Computed values

Calculations on CrO₆Pd₃ (space group Cmmm, orthorhombic) with DFT-r2SCAN yield an energy above hull (E_hull) of 132 meV atom⁻¹, a cohesive energy of 4.18 eV per atom, a DOS at E_F of 0.08 per eV per atom, an unenhanced Sommerfeld coefficient γ of 1.8 mJ/(mol K²) and a ρ_calc of 7.04 g/cm3. With DFT-r2SCAN, we obtain for Al₃Y₄Zn (space group P4/mmm, tetragonal) an energy above hull (E_hull) of 22 meV atom⁻¹, a cohesive energy of 4.03 eV per atom, a DOS at E_F of 0.42 per eV per atom, an unenhanced Sommerfeld coefficient γ of 8.00 mJ/(mol K²) and a ρ_calc of 4.49 g/cm3. Calculations on BPPd₆ (space group P3̄1c, trigonal) with DFT-r2SCAN yield an energy above hull (E_hull) of 35 meV atom⁻¹, a cohesive energy of 4.63 eV per atom, a DOS at E_F of 0.42 per eV per atom, an unenhanced Sommerfeld coefficient γ of 8.00 mJ/(mol K²) and a ρ_calc of 9.79 g/cm3. With DFT-r2SCAN, we obtain for Al₃Au₆Eu₂ (space group R3̄c, rhombohedral) an energy above hull (E_hull) of 0.0 meV atom⁻¹, a cohesive energy of 3.96 eV per atom, a DOS at E_F of 0.56 per eV per atom, an unenhanced Sommerfeld coefficient γ of 14.4 mJ/(mol K²), a ρ_calc of 11.75 g/cm3 and a spin-orbit-corrected formation energy per atom of -0.742 eV per atom. Calculations on Mo₄Sc (space group I4/m, tetragonal) with DFT-r2SCAN yield an energy above hull (E_hull) of 54 meV atom⁻¹, a cohesive energy of 5.26 eV per atom, a DOS at E_F of 0.82 per eV per atom, an unenhanced Sommerfeld coefficient γ of 9.65 mJ/(mol K²) and a ρ_calc of 8.67 g/cm3. Calculations on NiRh₂Y (space group R3̄m, rhombohedral) with DFT-r2SCAN yield an energy above hull (E_hull) of 21 meV atom⁻¹, a cohesive energy of 5.47 eV per atom, a DOS at E_F of 0.60 per eV per atom, an unenhanced Sommerfeld coefficient γ of 5.64 mJ/(mol K²) and a ρ_calc of 9.10 g/cm3. Calculations on Cu₂ZnZr (space group F4̄3m, cubic) with DFT-r2SCAN yield an energy above hull (E_hull) of 80 meV atom⁻¹, a cohesive energy of 3.91 eV per atom, a DOS at E_F of 0.34 per eV per atom, an unenhanced Sommerfeld coefficient γ of 3.24 mJ/(mol K²) and a ρ_calc of 8.05 g/cm3. Calculations on CoGa₃Sr (space group P6₃/mmc, hexagonal) with DFT-r2SCAN yield an energy above hull (E_hull) of 96 meV atom⁻¹, a cohesive energy of 3.35 eV per atom, a DOS at E_F of 0.23 per eV per atom, an unenhanced Sommerfeld coefficient γ of 2.70 mJ/(mol K²) and a ρ_calc of 6.18 g/cm3. Calculations on Zr6CrSb2 (space group P-62m) with DFT-r2SCAN yield an energy above hull (E_hull) of 28 meV atom⁻¹, a cohesive energy of 5.23 eV per atom, a DOS at E_F of 0.73 per eV per atom, an unenhanced Sommerfeld coefficient γ of 15.57 mJ/(mol K²), a ρ_calc of 7.08 g/cm3 and a spin-orbit-corrected formation energy per atom of -0.485 eV per atom. With DFT-r2SCAN, we obtain for CrRh₂Ru (space group I4/mmm, tetragonal) an energy above hull (E_hull) of 43 meV atom⁻¹, a cohesive energy of 5.24 eV per atom, a DOS at E_F of 0.65 per eV per atom, an unenhanced Sommerfeld coefficient γ of 6.12 mJ/(mol K²) and a ρ_calc of 10.97 g/cm3. With DFT-r2SCAN, we obtain for Ca₅OSn₃ (space group I4/mcm, tetragonal) an energy above hull (E_hull) of 85 meV atom⁻¹, a cohesive energy of 3.81 eV per atom, a DOS at E_F of 0.44 per eV per atom, an unenhanced Sommerfeld coefficient γ of 9.36 mJ/(mol K²), a ρ_calc of 3.76 g/cm3 and a spin-orbit-corrected formation energy per atom of -1.255 eV per atom. Calculations on Ir₃MgSb₄Sr₂ (space group P4̄m2, tetragonal) with DFT-r2SCAN yield an energy above hull (E_hull) of 95 meV atom⁻¹, a cohesive energy of 4.30 eV per atom, a DOS at E_F of 0.47 per eV per atom, an unenhanced Sommerfeld coefficient γ of 11.0 mJ/(mol K²), a ρ_calc of 9.07 g/cm3 and a spin-orbit-corrected formation energy per atom of -0.600 eV per atom. Calculations on PaGeS4 (space group I41/amd) with DFT-r2SCAN yield an energy above hull (E_hull) of 79 meV atom⁻¹, a cohesive energy of 4.78 eV per atom, a DOS at E_F of 0.17 per eV per atom, an unenhanced Sommerfeld coefficient γ of 2.40 mJ/(mol K²), a ρ_calc of 4.87 g/cm3 and a spin-orbit-corrected formation energy per atom of -1.112 eV per atom. With DFT-r2SCAN, we obtain for GeO₆TeYb (space group P312, trigonal) an energy above hull (E_hull) of 90 meV atom⁻¹, a cohesive energy of 4.76 eV per atom, a DOS at E_F of 0.49 per eV per atom, an unenhanced Sommerfeld coefficient γ of 10.35 mJ/(mol K²), a ρ_calc of 6.92 g/cm3 and a spin-orbit-corrected formation energy per atom of -1.952 eV per atom. Calculations on Ca₂Ge₃MgPt₄ (space group P4̄m2, tetragonal) with DFT-r2SCAN yield an energy above hull (E_hull) of 23 meV atom⁻¹, a cohesive energy of 4.90 eV per atom, a DOS at E_F of 0.56 per eV per atom, an unenhanced Sommerfeld coefficient γ of 13.2 mJ/(mol K²), a ρ_calc of 9.70 g/cm3 and a spin-orbit-corrected formation energy per atom of -0.855 eV per atom. With DFT-r2SCAN, we obtain for GePd₆Sb (space group P4/mmm, tetragonal) an energy above hull (E_hull) of 83 meV atom⁻¹, a cohesive energy of 4.23 eV per atom, a DOS at E_F of 0.39 per eV per atom, an unenhanced Sommerfeld coefficient γ of 7.28 mJ/(mol K²), a ρ_calc of 11.13 g/cm3 and a spin-orbit-corrected formation energy per atom of -0.345 eV per atom. With DFT-r2SCAN, we obtain for InSSc₂ (space group R3̄m, rhombohedral) an energy above hull (E_hull) of 23 meV atom⁻¹, a cohesive energy of 4.67 eV per atom, a DOS at E_F of 0.50 per eV per atom, an unenhanced Sommerfeld coefficient γ of 4.68 mJ/(mol K²) and a ρ_calc of 4.71 g/cm3. Calculations on Au8ZnGa2 (space group P-1) with DFT-r2SCAN yield an energy above hull (E_hull) of 12 meV atom⁻¹, a cohesive energy of 3.27 eV per atom, a DOS at E_F of 0.22 per eV per atom, an unenhanced Sommerfeld coefficient γ of 5.6 mJ/(mol K²), a ρ_calc of 15.46 g/cm3 and a spin-orbit-corrected formation energy per atom of -0.132 eV per atom. With DFT-r2SCAN, we obtain for Zr3NiAu2Al3 (space group P-62m) an energy above hull (E_hull) of 0.0 meV atom⁻¹, a cohesive energy of 5.09 eV per atom, a DOS at E_F of 0.35 per eV per atom, an unenhanced Sommerfeld coefficient γ of 7.38 mJ/(mol K²), a ρ_calc of 8.44 g/cm3 and a spin-orbit-corrected formation energy per atom of -0.754 eV per atom. With DFT-r2SCAN, we obtain for Co₂GdSi₂ (space group I4/mmm, tetragonal) an energy above hull (E_hull) of 0.0 meV atom⁻¹, a cohesive energy of 5.29 eV per atom, a DOS at E_F of 0.40 per eV per atom, an unenhanced Sommerfeld coefficient γ of 4.75 mJ/(mol K²) and a ρ_calc of 7.53 g/cm3. Calculations on CoGe₂IrMg₂ (space group Ibam, orthorhombic) with DFT-r2SCAN yield an energy above hull (E_hull) of 46 meV atom⁻¹, a cohesive energy of 4.18 eV per atom, a DOS at E_F of 0.43 per eV per atom, an unenhanced Sommerfeld coefficient γ of 6.12 mJ/(mol K²), a ρ_calc of 7.55 g/cm3 and a spin-orbit-corrected formation energy per atom of -0.333 eV per atom. Calculations on ZrTi3Sb2As2 (space group P3m1) with DFT-r2SCAN yield an energy above hull (E_hull) of 6 meV atom⁻¹, a cohesive energy of 4.74 eV per atom, a DOS at E_F of 0.38 per eV per atom, an unenhanced Sommerfeld coefficient γ of 7.28 mJ/(mol K²), a ρ_calc of 6.54 g/cm3 and a spin-orbit-corrected formation energy per atom of -0.917 eV per atom. Calculations on La2Pd3GaAl4 (space group P-4m2) with DFT-r2SCAN yield an energy above hull (E_hull) of 47 meV atom⁻¹, a cohesive energy of 4.56 eV per atom, a DOS at E_F of 0.61 per eV per atom, an unenhanced Sommerfeld coefficient γ of 14.4 mJ/(mol K²) and a ρ_calc of 6.46 g/cm3. Calculations on Cu₂PdZn₆ (space group P6̄2m, hexagonal) with DFT-r2SCAN yield an energy above hull (E_hull) of 82 meV atom⁻¹, a cohesive energy of 2.46 eV per atom, a DOS at E_F of 0.29 per eV per atom, an unenhanced Sommerfeld coefficient γ of 6.21 mJ/(mol K²) and a ρ_calc of 8.57 g/cm3. Calculations on AgCaIn (space group Imm2, orthorhombic) with DFT-r2SCAN yield an energy above hull (E_hull) of 0.0 meV atom⁻¹, a cohesive energy of 2.91 eV per atom, a DOS at E_F of 0.48 per eV per atom, an unenhanced Sommerfeld coefficient γ of 3.42 mJ/(mol K²) and a ρ_calc of 5.83 g/cm3. Calculations on AgAu₆Ba₂Bi (space group C2/m, monoclinic) with DFT-r2SCAN yield an energy above hull (E_hull) of 118 meV atom⁻¹, a cohesive energy of 3.43 eV per atom, a DOS at E_F of 0.33 per eV per atom, an unenhanced Sommerfeld coefficient γ of 7.7 mJ/(mol K²), a ρ_calc of 11.03 g/cm3 and a spin-orbit-corrected formation energy per atom of -0.438 eV per atom. Calculations on Mg3Ir5B2 (space group P4/mbm) with DFT-r2SCAN yield an energy above hull (E_hull) of 12 meV atom⁻¹, a cohesive energy of 5.80 eV per atom, a DOS at E_F of 0.29 per eV per atom, an unenhanced Sommerfeld coefficient γ of 6.8 mJ/(mol K²), a ρ_calc of 13.29 g/cm3 and a spin-orbit-corrected formation energy per atom of -0.465 eV per atom. Calculations on Al₂Au₅Ga₂ (space group P1̄, triclinic) with DFT-r2SCAN yield an energy above hull (E_hull) of 67 meV atom⁻¹, a cohesive energy of 3.56 eV per atom, a DOS at E_F of 0.25 per eV per atom, an unenhanced Sommerfeld coefficient γ of 5.31 mJ/(mol K²), a ρ_calc of 12.38 g/cm3 and a spin-orbit-corrected formation energy per atom of -0.249 eV per atom. With DFT-r2SCAN, we obtain for Au₃Ba₃In (space group C2/m, monoclinic) an energy above hull (E_hull) of 37 meV atom⁻¹, a cohesive energy of 3.41 eV per atom, a DOS at E_F of 0.61 per eV per atom, an unenhanced Sommerfeld coefficient γ of 10.01 mJ/(mol K²), a ρ_calc of 8.16 g/cm3 and a spin-orbit-corrected formation energy per atom of -0.726 eV per atom. Calculations on Sc2FeZn6 (space group C2/m) with DFT-r2SCAN yield an energy above hull (E_hull) of 102 meV atom⁻¹, a cohesive energy of 2.61 eV per atom, a DOS at E_F of 0.47 per eV per atom, an unenhanced Sommerfeld coefficient γ of 9.90 mJ/(mol K²) and a ρ_calc of 6.26 g/cm3. Calculations on Co₄IrNb (space group F4̄3m, cubic) with DFT-r2SCAN yield an energy above hull (E_hull) of 16 meV atom⁻¹, a cohesive energy of 5.59 eV per atom, a DOS at E_F of 0.81 per eV per atom, an unenhanced Sommerfeld coefficient γ of 11.46 mJ/(mol K²), a ρ_calc of 11.64 g/cm3 and a spin-orbit-corrected formation energy per atom of -0.182 eV per atom. Calculations on Ga₂Ta₃ (space group P4/mbm, tetragonal) with DFT-r2SCAN yield an energy above hull (E_hull) of 0.0 meV atom⁻¹, a cohesive energy of 6.27 eV per atom, a DOS at E_F of 0.29 per eV per atom, an unenhanced Sommerfeld coefficient γ of 3.45 mJ/(mol K²), a ρ_calc of 13.8 g/cm3 and a spin-orbit-corrected formation energy per atom of -0.372 eV per atom.